DFT results

[r2SCAN meta-GGA] Pt7Bi [Fm-3m]: platinum 5d occupation number per atom = 9.0, Pt 5d-band center vs. EF (occupied states) = -3.22 eV, bismuth 6s occupation number per atom = 1.8, Bi 6s-band center vs. EF (occupied states) = -11.48 eV, bismuth 6p occupation number per atom = 2.8, Bi 6p-band center vs. EF (occupied states) = -6.02 eV
[r²SCAN+rVV10] Y6Te5Se [C2/m]: yttrium 4d occupation number per atom = 2.3, tellurium 5s occupation number per atom = 1.6, Te 5s-band center vs. EF (occupied states) = -12.78 eV, tellurium 5p occupation number per atom = 4.5, Te 5p-band center vs. EF (occupied states) = -4.42 eV, selenium 4p occupation number per atom = 4.4
[r2SCAN meta-GGA] Ba2PbTeO6 [C2/m]: tellurium 5s occupation number per atom = 0.7, barycentre of the filled part of the Te 5s band referenced to the valence band edge Ev = -9.74 eV, tellurium 5p occupation number per atom = 1.3, barycentre of the filled part of the Te 5p band referenced to the valence band edge Ev = -5.54 eV, oxygen 2p occupation number per atom = 5.2, barycentre of the filled part of the O 2p band referenced to the valence band edge Ev = -2.67 eV
[r²SCAN+rVV10] C12H6N2O2S2 [P2_1/c]: nitrogen 2p occupation number per atom = 3.7, barycentre of the filled part of the N 2p band referenced to the valence band edge Ev = -6.51 eV, sulfur 3p occupation number per atom = 3.7, barycentre of the filled part of the S 3p band referenced to the valence band edge Ev = -4.12 eV